Simulation summary

According to r²SCAN+U and HSE06, cobalt pyrophosphate (Co2P2O7) (P21/c, No. 14) has an ε(0) of 9.2. According to r²SCAN+rVV10 and PBEsol+U, MnSb2N4H8S4 (C2/c, No. 15) has an ε(0) of 10.6. According to PBEsol, mercury(II) molybdate (HgMoO4) (C2/c, No. 15) ((100) biaxial strain, ε = +1.2%) has an ε(0) of 12.5. According to r²SCAN+U, with HSE06's ε∞, CuHgMn2O6 (C2/m, No. 12) has an ε(0) of 9.1. According to r2SCAN, zinc selenide (ZnSe) (R3m, No. 160) has an ε(0) of 9.4. Experiment gives ZnSe (F-43m) a static permittivity of 9.2 (300 K). At the PBEsol level, RbSnH (P21/m, No. 11) (remark: doubtful) shows an ε(0) of 11.6. According to r2SCAN, Mg2Si2As3P (C2, No. 5) has an ε(0) of 10.7. At the r2SCAN level, rhombohedral LaAlO3 (R-3c) (-4.5% biaxial strain in the (0001) plane) shows an ε(0) of 23.4. Experiment gives unstrained LaAlO3 (perovskite, R-3c) a static permittivity of 23. At the PBEsol level, K2AcScSe4 (P2/m, No. 10) shows an ε(0) of 17.8. According to r²SCAN and r²SCAN+rVV10, CdBeTe2 (I-42d, No. 122) has an ε(0) of 9.9. At the r2SCAN level, ZnGa3ON3 (Pmn21, No. 31) shows an ε(0) of 9.8. At the r2SCAN level, lanthanum(III) selenide (La2Se3) (R-3c, No. 167) shows an ε(0) of 16.0.